We ran r²SCAN+rVV10 on triclinic C24H38Br2NiO2P2 in P-1 and found that its elastic constant (C45) is -0.9 GPa, its elastic constant (C46) is -0.3 GPa and its elastic constant (C56) is 1.1 GPa.
When triclinic Bi3O2(PO4)2 in P-1 is calculated with r2SCAN, the elastic constant (C44) is 54.8 GPa, the elastic constant (C55) is 43.2 GPa, the elastic constant (C66) is 41.3 GPa, the elastic constant (C14) is -5.1 GPa, the elastic constant (C15) is 4.4 GPa and the elastic constant (C16) is -0.1 GPa.
When MnPt4Zn3 in I4/mmm is calculated with r2SCAN, the elastic constant (C11) is 268 GPa, the elastic constant (C12) is 148 GPa, the elastic constant (C13) is 162 GPa, the elastic constant (C33) is 232 GPa, the elastic constant (C44) is 88.8 GPa and the elastic constant (C66) is 107 GPa.
When C10H18CdO9 in C2/c is calculated with r²SCAN+rVV10, the elastic constant (C11) is 21.0 GPa, the elastic constant (C12) is 10.1 GPa, the elastic constant (C13) is 9.7 GPa, the elastic constant (C22) is 41.0 GPa, the elastic constant (C23) is 13.8 GPa and the elastic constant (C33) is 35.3 GPa.
We ran r2SCAN on triclinic BaCa2AgF8 in P-1 and found that its elastic constant (C44) is 26.0 GPa, its elastic constant (C55) is 32.9 GPa, its elastic constant (C66) is 21.3 GPa, its elastic constant (C14) is 4.6 GPa, its elastic constant (C15) is -5.2 GPa and its elastic constant (C16) is 8.3 GPa.
When Nb3AsP6O24 in R3 is calculated with r2SCAN, the elastic constant (C15) is -2.2 GPa.
When monoclinic Sr8ZnIn2 in C2/m is calculated with r2SCAN, the elastic constant (C46) is 1.1 GPa.
We ran r2SCAN on orthorhombic Y2MnN3 in Immm and found that its elastic constant (C44) is 168 GPa, its elastic constant (C55) is 80.6 GPa and its elastic constant (C66) is 84.9 GPa.
When hexagonal Ba3ScB9O18 in P6_3/m is calculated with r2SCAN, the elastic constant (C11) is 171 GPa, the elastic constant (C12) is 51.5 GPa, the elastic constant (C13) is 28.8 GPa, the elastic constant (C33) is 64.6 GPa and the elastic constant (C44) is 19.7 GPa.
We ran r²SCAN+rVV10 on monoclinic Ta2IrS6 in C2/m and found that its elastic constant (C44) is 58.5 GPa, its elastic constant (C55) is 12.2 GPa, its elastic constant (C66) is 12.9 GPa, its elastic constant (C15) is -1.7 GPa, its elastic constant (C25) is 2.7 GPa and its elastic constant (C35) is 21.7 GPa.
We ran r2SCAN on tetragonal ZrAl2Si in I-4m2 and found that its elastic constant (C11) is 218 GPa, its elastic constant (C12) is 88.5 GPa, its elastic constant (C13) is 46.9 GPa, its elastic constant (C33) is 250 GPa, its elastic constant (C44) is 86.4 GPa and its elastic constant (C66) is 124 GPa.
We ran r²SCAN+rVV10 on BaY5Bi6 in C2/m and found that its elastic constant (C11) is 87.6 GPa, its elastic constant (C12) is 28.9 GPa, its elastic constant (C13) is 42.0 GPa, its elastic constant (C22) is 89.9 GPa, its elastic constant (C23) is 42.5 GPa and its elastic constant (C33) is 75.1 GPa.
We ran r2SCAN on Ag5BiF8 in I-4m2 and found that its elastic constant (C11) is 93.4 GPa, its elastic constant (C12) is 68.8 GPa, its elastic constant (C13) is 70.9 GPa, its elastic constant (C33) is 125 GPa, its elastic constant (C44) is 4.8 GPa and its elastic constant (C66) is 9.5 GPa.
We ran r²SCAN+rVV10 on monoclinic YCuMgTe3 in P2_1/m and found that its elastic constant (C11) is 68.0 GPa, its elastic constant (C12) is 23.4 GPa, its elastic constant (C13) is 38.9 GPa, its elastic constant (C22) is 116 GPa, its elastic constant (C23) is 34.3 GPa and its elastic constant (C33) is 52.4 GPa.
We ran r2SCAN on scheelite-type KReO4 and found that its elastic constant (C16) is -3.7 GPa.
We ran r2SCAN on Sc2Ag3Sn3 in Pmmm and found that its elastic constant (C11) is 123 GPa, its elastic constant (C12) is 58.1 GPa, its elastic constant (C13) is 70.3 GPa, its elastic constant (C22) is 109 GPa, its elastic constant (C23) is 64.5 GPa and its elastic constant (C33) is 118 GPa.